ZnBiRbS$_{3}$ in No. 11 was studied in HSE06 hybrid DFT, where its calculated direct gap E$_{g}$^dir equals 2.99 eV, its calculated band gap in the presence of spin-orbit coupling equals 2.08 eV and its calculated direct gap E$_{g}$,dir with spin-orbit coupling included equals 2.25 eV. Within r2SCAN+rVV10, tetragonal Nb$_{5}$Te$_{4}$ (110) on an orthorhombic germanium selenide (100) substrate (remark: this method failed a lab check: work of separation) is found to have a separation work of 0.40 J m-2.